Computed values

Crystal	Space group	Case	Method	Result
ScNiRu	Imma, #74	-	r2SCAN meta-GGA	orbital-resolved DOS at E_F for Sc 3d (eV⁻¹ per Sc atom) 0.55; orbital-resolved DOS at E_F for Ni 3d (eV⁻¹ per Ni atom) 0.80; orbital-resolved DOS at E_F for Ru 4d (eV⁻¹ per Ru atom) 0.80
cubic spinel zinc thioaluminate	-	point defect Al_Zn	HSE06 hybrid DFT	(+/0) defect level above the top of the valence band 3.37 eV; donor ionization energy (+/0) 0.06 eV
BaSrNiGe	R3m, #160	-	r2SCAN+rVV10	Ba 5p orbital occupancy per atom 6.0; centroid of the occupied Ba 5p PDOS (E_F = 0) -14.02 eV; Ni 3d orbital occupancy per atom 9.0; centroid of the occupied Ni 3d PDOS (E_F = 0) -1.56 eV; Ge 4s orbital occupancy per atom 1.7; centroid of the occupied Ge 4s PDOS (E_F = 0) -8.37 eV
MoAl₃	C2/m, #12	-	HSE06 + SOC	intrinsic σ/τ along the most conductive axis at 300 K 0.41 ×10¹⁸ per Ω m s; intrinsic σ/τ along the most conductive axis at 600 K 2.6 ×10¹⁸ per Ω m s; intrinsic σ/τ along the most conductive axis at 900 K 5.9 ×10¹⁸ per Ω m s; second-largest principal value of intrinsic σ/τ at 300 K 0.33 ×10¹⁸ per Ω m s; second-largest principal value of intrinsic σ/τ at 600 K 2.2 ×10¹⁸ per Ω m s; second-largest principal value of intrinsic σ/τ at 900 K 5.0 ×10¹⁸ per Ω m s
KNaZn₂As₂	P3̄m1, #164	-	HSE06 hybrid DFT	theoretical minimum vertical band gap 1.280 eV; m_h* (harmonic average over directions) 0.170 m₀
CdNi4O8	R-3m	-	r2SCAN+U	DOS effective mass m_d* of the conduction band 2.1 m₀; CB effective density of states at 300 K 7.9e+19 cm⁻³; energy of the next same-spin conduction band above the lowest conduction band 0.00 eV; effective mass (holes) 1.2 m₀; density-of-states mass m_d* for holes 2.4 m₀; N_V (300 K) 9.3e+19 cm⁻³
cerium scandate	Pnma, #62	-	r2SCAN+U	zz component of the Sc electric-field-gradient tensor in its principal axis system 0.71 ×10²¹ V/m²; scandium electric field gradient (EFG) asymmetry parameter 0.90; magnitude of C_Q(Sc) 3.79 MHz; highest NQR transition frequency for Sc 0.741 MHz
TlSrMnI₅	C2/c, #15	-	r2SCAN+U+rVV10	zz component of the Tl electric-field-gradient tensor in its principal axis system 15.2 ×10²¹ V/m²; thallium electric field gradient (EFG) asymmetry parameter 0.27; zz component of the Sr electric-field-gradient tensor in its principal axis system -4.27 ×10²¹ V/m²; strontium electric field gradient (EFG) asymmetry parameter 0.31; magnitude of C_Q(Sr) 31.5 MHz; highest NQR transition frequency for Sr 5.21 MHz
Mn2Au3	C2/m	-	r2SCAN meta-GGA	g(E_F) 0.29 per eV per atom
tantalum ditelluride	R3̄m, #166	-	r2SCAN+rVV10	area-normalized exfoliation energy 23.5 meV/Å²; exfoliation energy E_exf 92 meV/atom; exfoliation energy from a more stable stacking 24.2 meV/Å²; monolayer DOS at E_F 0.48 per eV per atom; monolayer work function 4.50 eV
Ca5Sm2Rh	R-3m	-	DFT (PBEsol)	K_0 20 GPa
Ba₂BiFeS₅	Pnma, #62	evaluated at temperature T = 300 K	r2SCAN+rVV10	a-axis κ_ph within one 100 nm crystallite 0.97 W/m-K; κ_L ∥ b (within one 100 nm grain) 1.2 W/m-K; c-axis lattice thermal conductivity of a single 100 nm grain 0.87 W/m-K